compound; space group; theory; result
GaN₄Ti₃; P3m1; r2SCAN; "volume of the unit cell (80 atoms) 793.6 Å³; volume per atom 9.920 Å³"
CuRuZr₄; P4/mmm; r2SCAN; "volume of the unit cell 115.7 Å³; number of formula units Z 1"